{"formula": "AcLaSeTe3Tl2", "sg": "Cm", "case": "ordered Cm structure with 50% unlike-atom pairs", "xc": "HSE", "computed band gap [eV]": 1.75}
{"formula": "FeB-type HfSi", "xc": "HSE", "computed band gap [eV]": 0.00}